Calculated properties

Na2CuZnF6 (space group P21/c) was studied in r2SCAN meta-GGA, where its unit cell volume (20 atoms) equals 231.4 Å³ and its volume per atom equals 11.57 Å³.

GeBiSe3 (space group P-31m) was studied in HSE06+D3(BJ), where its unit cell volume equals 263.4 Å³, its number of atoms in the cell equals 10 and its volume per atom equals 26.34 Å³.

CsSbBr6 (space group #216) was studied in r2SCAN meta-GGA, where its unit cell volume (32 atoms) equals 1304 Å³ and its volume per atom equals 40.75 Å³.

Within SevenNet-0 (machine-learned potential), Y2Zr2Ag (space group #139) (remark: doubtful: it relaxed to a cell whose proportions differ from the given one's by over 8%) is found to have a unit cell volume (Z = 2) of 258.1 Å³.

TlInSnS4 (space group P2/m) was studied in r2SCAN+rVV10, where its unit cell volume (7 atoms) equals 185.4 Å³.

Ag7Cu (space group Pmmm) was studied in EAM (force field), where its unit cell volume equals 131.6 Å³ and its number of atoms in the cell equals 8.

spinel Y2CdS4 was studied in r2SCAN meta-GGA, where its unit cell volume (56 atoms) equals 1424 Å³.

Within PET-OMat-S (machine-learned potential), ScAgSe2 (space group #156) is found to have a unit cell volume of 97.03 Å³ and a number of atoms in the cell of 4.

Au2GeO3 (space group #19) was studied in HSE06 hybrid DFT, where its unit cell volume equals 390.2 Å³, its number of formula units Z equals 4 and its volume per atom equals 16.26 Å³.

Within GGA-PBEsol, Heusler Ru2TiSn (space group #225) is found to have a unit cell volume of 240.8 Å³, a number of atoms in the cell of 16 and a volume per atom of 15.05 Å³.

Within HSE06 hybrid DFT, SbGa3Se4S2 (space group #8) is found to have a unit cell volume (Z = 2) of 539.0 Å³.

Within r2SCANh, Ag40Sb7BS32 (space group #8) is found to have a unit cell volume of 3392 Å³ and a number of formula units Z of 2.

Within MACE-MPA-0 (machine-learned potential), Pt3Te8 (space group #148) is found to have a unit cell volume (hexagonal axes, 33 atoms) of 872.4 Å³.

SrLiP (space group P63/mmc) was studied in WC, where its unit cell volume (Z = 2) equals 130.8 Å³ and its volume per atom equals 21.79 Å³.

Within r2SCAN+SOC, Pd (space group Fm-3m) is found to have a unit cell volume (4 atoms) of 59.97 Å³.

Mg2VRh5B2 (space group #127) was studied in r2SCAN meta-GGA, where its unit cell volume equals 254.0 Å³ and its number of formula units Z equals 2.

Within HSE06 hybrid DFT, MgInAlSe4 (space group I-4) is found to have a unit cell volume of 385.6 Å³, a number of formula units Z of 2 and a volume per atom of 27.54 Å³.

Within GGA-PBEsol, PdNi2B (space group #63) is found to have a unit cell volume (16 atoms) of 162.3 Å³.

ordered ZnS0.5Se0.5 (space group #156) was studied in r2SCAN+D3(BJ), where its unit cell volume equals 83.20 Å³ and its number of atoms in the cell equals 4.

Be3HgTe4 (space group P-43m) was studied in WC, where its unit cell volume (Z = 1) equals 200.1 Å³.

WVC2 (space group Pmm2) was studied in GGA-PBEsol, where its unit cell volume (4 atoms) equals 38.72 Å³.

Zn2TiO4 (space group #95) was studied in MACE-MPA-0 (machine-learned potential), where its unit cell volume (28 atoms) equals 314.9 Å³.

SrRhZnIn (space group #160) was studied in GGA-PBEsol, where its unit cell volume (hexagonal axes) equals 283.5 Å³ and its number of formula units Z equals 3.

antiferrodistortive SrTiO3 was studied in r2SCAN meta-GGA, where its unit cell volume equals 238.2 Å³, its number of formula units Z equals 4 and its volume per atom equals 11.91 Å³.

Li2YAlSeS3 (space group #6) was studied in AM05, where its unit cell volume equals 148.8 Å³ and its number of atoms in the cell equals 8.

Ba3PO2N2H (space group #15) was studied in r2SCAN meta-GGA, where its unit cell volume (36 atoms) equals 613.1 Å³.

AuGeSb (space group P213) was studied in PET-MAD-S 1.6 (machine-learned potential), where its unit cell volume equals 266.9 Å³ and its number of formula units Z equals 4.

face-centered cubic Pt was studied in GGA-PBEsol, where its unit cell volume equals 60.20 Å³ and its number of atoms in the cell equals 4.

TaVSe5 (space group #6) was studied in GGA-PBEsol, where its unit cell volume equals 193.6 Å³ and its number of atoms in the cell equals 7.

Within SevenNet-0 (machine-learned potential), AlZrC2 (space group #166) is found to have a unit cell volume (hexagonal axes, Z = 3) of 138.3 Å³.

Within SevenNet-0 (machine-learned potential), Sr3La4O9 (space group #146) is found to have a unit cell volume (hexagonal axes, 48 atoms) of 907.9 Å³.

FeBr2 (space group P-3m1) was studied in GGA-PBE, where its unit cell volume equals 87.36 Å³, its number of atoms in the cell equals 3 and its volume per atom equals 29.12 Å³.